Calculated properties

GGA-PBEsol predicts that double perovskite NaLa2TaO6 (+0.8% (100) biaxial strain) (remark: doubtful) has a hole mass (harmonic mean over directions) of 2.934 m_e.
r2SCAN+U+rVV10 predicts that Cs2PbCoBr6 (space group C2/m) has a mean Bader charge (Cs) of 0.86 e, a mean Bader charge (Pb) of 1.15 e, a mean Bader charge (Co) of 1.13 e and a mean Bader charge (Br) of -0.67 e.
r2SCAN+rVV10 predicts that CrTeS4 (space group P2/m) (300 K) has a median speed (heat carriers along the worst direction) of 1.5 km/s and a median lifetime (heat carriers along the worst direction) of 66 ps.
r²SCAN predicts that SrPaO2N (space group I4/mcm) has a nearest neighbours (Pa–N) of 2.17 Å, a nearest neighbours (Pa–O) of 2.24 Å and a nearest neighbours (Sr–O) of 2.63 Å.
r²SCAN gives Ti4Ni3Cu (space group P2) a net moment of 0.08 μB per atom.
GGA-PBEsol predicts that a V_Al^{0} center in InGa2AlP4 (space group I-4) (40-atom simulation cell, with respect to the elemental phases) (remark: doubtful) has a defect formation energy of 4.87 eV.
r2SCAN shifted to the HSE06 gap predicts that sphalerite (ZnS) has an onset of direct absorption at 10 per μm of 4.54 eV, a direct absorption at 589 nm of 0.00 per μm and an efficiency of an ideal solar cell 0.5 μm thick by direct absorption of 1.7 %.
r²SCAN predicts that YZrCu (space group C2/m) has a states at the Fermi level per eV per atom of its element (Y 4d) of 1.07, a states at the Fermi level per eV per atom of its element (Zr 4d) of 1.24 and a states at the Fermi level per eV per atom of its element (Cu 3d) of 0.091.
r2SCAN+rVV10 gives La6BiAs2P3 (space group C2/m) an elastic constant (C44) of 67.0 GPa, an elastic constant (C55) of 36.5 GPa, an elastic constant (C66) of 32.9 GPa, an elastic constant (C15) of 15.6 GPa, an elastic constant (C25) of -8.4 GPa and an elastic constant (C35) of -7.5 GPa.
GGA-PBEsol gives Mg3Zn2Ag3 (space group P-62m) (remark: without LO-TO splitting) a top optical phonon of 271 cm⁻¹.
r²SCAN predicts that BaSn3 (space group R-3m) has a nearest neighbours (Sn–Sn) of 2.97 Å and a nearest neighbours (Ba–Sn) of 3.59 Å.
r2SCAN with HSE06 band edges predicts that a Ni_Hg center in HgBeS2 (space group I-42d) (remark: further charges may be stable) has a zero phonon line (hole capture at charge -1) of 1.92 eV, a relaxation energy (hole capture at charge -1) of 0.34 eV, a mean phonon energy (hole capture at charge -1) of 40 meV, a lower bound on the Huang Rhys factor (hole capture at charge -1) of 8.5, a classical barrier to nonradiative capture (hole capture at charge -1) of 1.82 eV and an emission peak if radiative (hole capture at charge -1) of 1.57 eV.
r2SCAN+U+rVV10 predicts that Fe3H9S2O15 (space group P1) has a density of 3.08 g/cm³ and an energy above competing phases of -3 meV/atom. Experiment gives Fe3H9S2O15 (hydronium jarosite, R-3m) a density of 3.01 g/cm³.
r²SCAN predicts that La2AlSi3 (space group Imm2) has a mean Bader basin volume (La) of 22.9 Å³, a mean Bader basin volume (Al) of 13.8 Å³ and a mean Bader basin volume (Si) of 24.9 Å³.
r2SCAN+rVV10 gives Pb2Cu10O4(SeO3)4Cl7 (space group Cm) a mean electron mass of 5.30 electron masses.
RPA+ on r2SCAN's orbitals gives Cr_i diffusion in zinc-blende BN (net charge 0) (remark: At the highest saddle the closed shell isn't the lowest electronic state; this method missed its lab check) a migration barrier (in all three dimensions) of 4.19 eV.
HSE06 predicts that MgCdHgZnS4 (space group Pm) has a volume of 23.4 Å³ per atom.
r2SCAN+rVV10 predicts that Mn2SnSe4 (space group Pnma) has a highest phonon frequency of 269 cm-1, a highest longitudinal phonon frequency at gamma of 269 cm-1, a mean phonon frequency of 135 cm-1, a Debye temperature of the mean phonon frequency of 259 K, a widest phonon gap of 0 cm-1 and a zero point energy of 25.1 meV/atom.
r²SCAN predicts that Zr4MnCu (001) (space group I422) has a surface energy of 1.76 J/m².
SevenNet-0 (machine-learned potential) predicts that MnNiO2 (space group Cmmm) (at 8 GPa) has a lowest optical phonon at the zone centre (negative if imaginary) of -126.5 cm⁻¹.
GGA-PBEsol gives SrAuBiSe3 (010) (space group P2_1/m) (12.2 Å thick layer) a surface ionization energy of 5.29 eV.
HSE06 + spin-orbit coupling gives GaAs/In0.1875Al0.8125P on GaP0.75Sb0.25(001) an electron barrier from the first layer into the second of -0.190 eV, a hole barrier from the first layer into the second of 0.963 eV, a theoretical first layer's gap of 1.355 eV and a theoretical second layer's gap of 2.127 eV.
r2SCAN+rVV10 predicts that La4AsSe3 (space group Cmmm) (remark: metallic, and in good metals electrons carry most of the heat) has a bulk over shear modulus of 1.87, a longitudinal sound speed of 4.48 km/s, a transverse sound speed of 2.51 km/s, a mean sound speed of 2.79 km/s, a Debye temperature of 272 K and a minimum lattice thermal conductivity of 0.57 W/(m K).
HSE06 gives a Sb_Se center in Ge4Se9 (space group Pca2_1) (4a site at (0.15, 0.34, 0.48)) a zero phonon line (hole capture at charge -1) of 1.73 eV, a relaxation energy (hole capture at charge -1) of 0.30 eV, a mean phonon energy (hole capture at charge -1) of 26 meV, a classical barrier to nonradiative capture (hole capture at charge -1) of 1.73 eV, an emission peak if radiative (hole capture at charge -1) of 1.43 eV and an emission width at 300 K (hole capture at charge -1) of 0.30 eV.
HSE06 gives the (100) surface of PdAu2Zn6 (space group C2/m) (4.2 Å film) a work function of 3.96 eV.
r2SCAN+rVV10 with HSE06 band edges predicts that the Fm-3m SrO(100)/Ia-3 Gd2O3(110) heterojunction (remark: 4f levels left out) has a valence offset (film less substrate) of 0.318 eV and a conduction offset (film less substrate) of -0.299 eV.
HSE06 predicts that a Ni_Mg center in MgZnSe2 (space group Pna2_1) has a transition level above valence band (0/-1) of 2.21 eV and a transition level below conduction band (0/-1) of 0.91 eV.
r²SCAN gives NbO(PO4) (space group P4/n) an electron self-trapping energy of 0.63 eV, a depth of the self-trapped electron's level of 1.46 eV and a depth of the level of an electron self-trapped on Nb of 1.46 eV.
r2SCAN+rVV10 gives Bi2OS2 (space group C2/m) (300 K) a lattice thermal conductivity (a) of 1.1 W/(m K), a lattice thermal conductivity (b) of 4.5 W/(m K) and a lattice thermal conductivity (c) of 1.4 W/(m K).
r2SCAN+rVV10 predicts that CsAgCmSe3 (space group Cmcm) has a mean Bader charge (Cs) of 0.80 e, a mean Bader charge (Ag) of 0.22 e, a mean Bader charge (Cm) of 1.74 e and a mean Bader charge (Se) of -0.92 e.
r²SCAN gives Y2AgSe (space group Cmcm) an interband ε2 (0.5 eV) of 60, an interband ε2 (0.75 eV) of 42, an interband ε2 (1 eV) of 28, an interband ε2 (1.25 eV) of 21, an interband ε2 (1.5 eV) of 16 and an interband ε2 (2 eV) of 6.7.
PET-OMat-S (machine-learned potential) gives HfTaN (space group P3m1) (on the lattice of HfZrN) a lowest optical phonon at the zone centre (negative if imaginary) of 76.71 cm⁻¹.